DFT results

SnSSe (P-6m2)
functional: PBE+D3(BJ)
conventional cell volume (6 atoms): 137.1 Å³

Ba3Si6O12N2 (P-3)
functional: r2SCAN meta-GGA
conventional cell volume (Z = 1): 317.9 Å³

NiAl (P213)
functional: SevenNet-l3i5 (machine-learned potential)
conventional cell volume: 98.68 Å³
number of formula units Z: 4

VMnO4 (Cmmm)
functional: DFT (PBEsol)
remark: doubtful
conventional cell volume: 112.7 Å³
number of atoms in the cell: 12

As4O9F2 (I4/m)
functional: r²SCAN+rVV10
conventional cell volume (30 atoms): 400.5 Å³
volume per atom: 13.35 Å³

Zn8WP8Se7S16 (Cm)
functional: r²SCAN+D4
conventional cell volume: 1684 Å³
number of atoms in the cell: 80

Co2Mo (Cmcm)
functional: r2SCAN meta-GGA
conventional cell volume (12 atoms): 141.1 Å³
volume per atom: 11.76 Å³

K3RbFr2H6 (Cm)
functional: r²SCAN+D3(BJ)-ATM+SOC
conventional cell volume: 632.7 Å³
number of formula units Z: 2

InCa2 (P-62m)
functional: HSE06 hybrid DFT
conventional cell volume: 301.6 Å³
number of atoms in the cell: 9

InTlSe (C2/m)
functional: PET-MAD-S 1.6 (machine-learned potential)
conventional cell volume (12 atoms): 360.5 Å³
volume per atom: 30.04 Å³

TiTa8 (I4/mmm)
functional: DFT (PBEsol)
conventional cell volume (Z = 2): 315.3 Å³

ZrInAgTe4 (P4/nmm)
functional: r²SCAN+rVV10
conventional cell volume (14 atoms): 411.5 Å³
volume per atom: 29.39 Å³

ordered InSb0.5As0.5 (P-4m2)
functional: PET-OMAD-S (machine-learned potential)
conventional cell volume: 125.4 Å³
number of atoms in the cell: 4

ThNI (P4/nmm)
functional: r2SCAN meta-GGA
conventional cell volume (6 atoms): 164.5 Å³
volume per atom: 27.41 Å³

CoI3O9 (P6_3)
functional: r²SCAN+rVV10
conventional cell volume (Z = 2): 350.0 Å³

Zr2AlSe6 (Pm)
functional: r²SCAN+rVV10
conventional cell volume: 1837 Å³
number of formula units Z: 8
volume per atom: 25.52 Å³

CdO (P4_2/mnm)
functional: PET-MAD-S 1.6 (machine-learned potential)
conventional cell volume (Z = 4): 135.4 Å³
volume per atom: 16.93 Å³

HgSn2SeTe2 (I4/mmm)
functional: DFT (PBEsol)
conventional cell volume: 339.9 Å³
number of atoms in the cell: 12

Zn5MgO6 (P31m)
functional: DFT (PBEsol)
conventional cell volume (Z = 1): 142.3 Å³

Ag2V3TiTa6 (I4mm)
functional: r2SCAN meta-GGA
conventional cell volume (24 atoms): 399.5 Å³
volume per atom: 16.64 Å³

Y4AlGaN6 (C2/m)
functional: PET-OMat-S (machine-learned potential)
conventional cell volume: 313.8 Å³
number of atoms in the cell: 24

ordered Sb2S1.5Se1.5 (Pm)
functional: PET-MAD-S 1.6+D3(BJ) (machine-learned potential)
conventional cell volume (20 atoms): 529.3 Å³

BiTiLaO6 (P312)
functional: MACE-MPA-0 (machine-learned potential)
conventional cell volume: 131.4 Å³
number of atoms in the cell: 9

Al2SSe2 (Cc)
functional: DFT (PBEsol)
conventional cell volume (Z = 4): 472.4 Å³
volume per atom: 23.62 Å³

TiScFeS4 (Imma)
functional: r2SCAN meta-GGA
conventional cell volume (28 atoms): 547.4 Å³
volume per atom: 19.55 Å³

PtVSe3Te (Pm)
functional: r²SCAN+D3(BJ)
conventional cell volume (6 atoms): 133.3 Å³

TiSe3 (P2_1/m)
functional: vdW-DF-cx
conventional cell volume: 165.2 Å³
number of formula units Z: 2

Sc2Co2Si (C2/c)
functional: r2SCAN meta-GGA
conventional cell volume (Z = 4): 303.6 Å³
volume per atom: 15.18 Å³

VBr3 (R-3c)
functional: r²SCAN+U+rVV10
conventional cell volume (hexagonal axes, 24 atoms): 604.1 Å³
volume per atom: 25.17 Å³

CdRuBa2O6 (C2/m)
functional: HSE06 hybrid DFT
remark: doubtful: the cell isn't fully relaxed
conventional cell volume: 284.4 Å³
number of atoms in the cell: 20

Sn6V6Ho (P6/mmm)
functional: r2SCAN meta-GGA
conventional cell volume (Z = 1): 238.7 Å³

RbSbF6 (Fm-3m)
functional: DFT (PBE)
conventional cell volume (Z = 4): 865.3 Å³